Calculated properties

orthorhombic LaRhO₃; r2SCAN; formation energy -2.39 eV per atom
Sr₂YPd₃Sb₄ in #115; r2SCAN+rVV10; unscreened plasma energy of free electrons 3.30 eV; least unscreened plasma energy over polarisations 1.18 eV; lowest plasmon 13.09 eV; sunlight absorbed by an opaque piece 55 %; daylight through a 10 nm film 40 %; width of hyperbolic range 0.07 eV
AuSe in C2/m; BEEF-vdW; formation energy -0.10 eV per atom [measured: formation enthalpy -1.9 kcal/mol (α, 298 K)]
Tl₂TeBr₂Cl₄ in #87; r2SCAN+rVV10; mean Bader basin volume (Tl) 31.1 Å³; mean Bader basin volume (Te) 17.5 Å³; mean Bader basin volume (Br) 33.8 Å³; mean Bader basin volume (Cl) 29.2 Å³
TiAlH₆ in #148; HSE06; volume 7.8 Å³ per atom
NaErS₂ (10-14) [R-3m]/Si (110) [Fd-3m] junction, coincidence cell 3; r2SCAN+rVV10 with HSE06 band edges (remark: 4f levels left out); valence offset (film less substrate) -2.09 eV; conduction offset (film less substrate) -0.0711 eV
chalcopyrite ZnGeP2 in I-42d, on the r2SCAN structure; LC-ωPBE; theoretical least direct gap 6.32 eV [measured: smallest direct gap 2.37 eV (chalcopyrite, 298 K)]
HfNbGe in #62; r2SCAN; mean Bader charge (Hf) 1.34 e; mean Bader charge (Nb) 0.31 e; mean Bader charge (Ge) -1.65 e